Computed values

Ca2Pd (Fm-3m)
functional: linear response in PBEsol
electron-phonon coupling constant: 0.12

hexagonal Al2 Ba2 Ge1 Si1 (No. 187)
functional: linear response in PBEsol
electron-phonon coupling constant: 1.27

tetragonal B2 C1 Pd2 Th1 (No. 139)
functional: linear response in PBEsol
electron-phonon coupling constant: 0.88

hexagonal BaCu₂Ga intermetallic (No. 194)
functional: linear response in PBEsol
electron-phonon coupling constant: 0.62

cubic CuTlIn intermetallic (No. 216)
functional: linear response in PBEsol
electron-phonon coupling constant: 0.40

orthorhombic LaNi intermetallic (No. 63)
functional: linear response in PBEsol
electron-phonon coupling constant: 0.60

K2MgPb6 (P-3m1)
functional: linear response in PBEsol
electron-phonon coupling constant: 0.75

cubic lithium tin selenide LiSn₄Se₈ (No. 216)
functional: linear response in r2SCAN
electron-phonon coupling constant: 0.46

orthorhombic calcium indium nitride Ca₂InN (No. 63)
functional: linear response in PBEsol
electron-phonon coupling constant: 0.70

tetragonal Ru₂PdBe₂ intermetallic (No. 139)
functional: linear response in PBEsol
electron-phonon coupling constant: 0.46

L12 YAl₃
functional: linear response in PBEsol
electron-phonon coupling constant: 0.25

tetragonal As1 Cu2 Ge1 Sr1 (No. 107)
functional: linear response in PBEsol
electron-phonon coupling constant: 0.29

trigonal lutetium gallium iodide LuGaI (No. 164)
functional: linear response in PBEsol
electron-phonon coupling constant: 0.20

orthorhombic barium nickel silicide BaNi₂Si (No. 59)
functional: linear response in PBEsol
electron-phonon coupling constant: 0.26

CaBiTe2 (P4/mmm)
functional: linear response in PBEsol
electron-phonon coupling constant: 0.80

cubic LaDyAl₄ intermetallic (No. 216)
functional: linear response in r2SCAN
electron-phonon coupling constant: 1.04